- CaFeSi2O6 (C2/c): HSE06, on the structure from r2SCAN+U clamped-ion dielectric permittivity ε(∞) 3.00
- Ba2HfZrN4 (P4mm, #99): HSE clamped-ion dielectric permittivity ε(∞) 6.10, optical index n 2.47, linear birefringence 0.048, below-bandgap Fresnel reflectance 0.179, electronic polarizability αe 21.7 Å³ per formula unit
- Ba3ZrTi2O9 (P-3m1): r²SCAN (remark: has imaginary modes) clamped-ion dielectric permittivity ε(∞) 5.41, optical index n 2.33, linear birefringence 0.005, below-bandgap Fresnel reflectance 0.159, electronic polarizability αe 28.6 Å³ per formula unit, highest polar LO phonon frequency 743 cm-1
- NaMg4V3O12 (I-42d, #122): r²SCAN clamped-ion dielectric permittivity ε(∞) 3.46, ionic permittivity 5.27, optical index n 1.86, linear birefringence 0.072, below-bandgap Fresnel reflectance 0.090, electronic polarizability αe 24.3 Å³ per formula unit
- NaHf2VF11 (C2/m, #12): r2SCAN+U and HSE06 (remark: has imaginary modes) clamped-ion dielectric permittivity ε(∞) 2.13, optical index n 1.46, linear birefringence 0.002, below-bandgap Fresnel reflectance 0.035, electronic polarizability αe 14.1 Å³ per formula unit, highest polar LO phonon frequency 653 cm-1
- elpasolite Cs2NaLaCl6 (Fm-3m, #225): r2SCAN and r2SCAN+rVV10 (remark: has imaginary modes) clamped-ion dielectric permittivity ε(∞) 2.66, optical index n 1.63, linear birefringence 0.000, below-bandgap Fresnel reflectance 0.057, electronic polarizability αe 27.5 Å³ per formula unit, highest polar LO phonon frequency 295 cm-1
- Ca3In2Si3O12 (Ia-3d, #230): HSE clamped-ion dielectric permittivity ε(∞) 3.12, optical index n 1.77, linear birefringence 0.000, below-bandgap Fresnel reflectance 0.077, electronic polarizability αe 23.2 Å³ per formula unit [measured: refractive index 1.775 (at 589 nm)]
- RbFeS2 (Immm, #71): HSE clamped-ion dielectric permittivity ε(∞) 4.53, optical index n 2.13, linear birefringence 0.523, below-bandgap Fresnel reflectance 0.130, electronic polarizability αe 13.4 Å³ per formula unit
- C6H12MnN8O2 (C2/c, #15): HSE clamped-ion dielectric permittivity ε(∞) 2.77, optical index n 1.67, linear birefringence 0.332, below-bandgap Fresnel reflectance 0.062, electronic polarizability αe 24.3 Å³ per formula unit
- Na2BO2(OH) (Pnma): HSE clamped-ion dielectric permittivity ε(∞) 2.25, optical index n 1.50, linear birefringence 0.115, below-bandgap Fresnel reflectance 0.040, electronic polarizability αe 5.12 Å³ per formula unit
- Ag2GaBS4 (I-4, #82): r²SCAN clamped-ion dielectric permittivity ε(∞) 6.66, ionic permittivity 2.71, optical index n 2.58, linear birefringence 0.083, below-bandgap Fresnel reflectance 0.195, electronic polarizability αe 23.4 Å³ per formula unit
- perovskite CaSnO3: r²SCAN clamped-ion dielectric permittivity ε(∞) 3.94, ionic permittivity 12.3, optical index n 1.98, linear birefringence 0.011, below-bandgap Fresnel reflectance 0.109, electronic polarizability αe 7.30 Å³ per formula unit
- Zn2SiO4 (R-3): HSE clamped-ion dielectric permittivity ε(∞) 2.82, optical index n 1.68, linear birefringence 0.029, below-bandgap Fresnel reflectance 0.064, electronic polarizability αe 7.84 Å³ per formula unit [measured: refractive index 1.69 (willemite, at 589 nm), size of the birefringence 0.03 (willemite, at 589 nm)]
- Ca2MgSe3 (Immm, #71): r²SCAN clamped-ion dielectric permittivity ε(∞) 5.35, ionic permittivity 18.8, optical index n 2.31, linear birefringence 0.006, below-bandgap Fresnel reflectance 0.157, electronic polarizability αe 20.6 Å³ per formula unit
- CsMnP (P4/nmm): r2SCAN+rVV10 and HSE06 clamped-ion dielectric permittivity ε(∞) 6.98, ionic permittivity 3.36, optical index n 2.64, linear birefringence 0.403, below-bandgap Fresnel reflectance 0.203, electronic polarizability αe 12.5 Å³ per formula unit
- NiW3(PO4)6 (P1, #1): HSE clamped-ion dielectric permittivity ε(∞) 3.48, optical index n 1.86, linear birefringence 0.066, below-bandgap Fresnel reflectance 0.091, electronic polarizability αe 50.0 Å³ per formula unit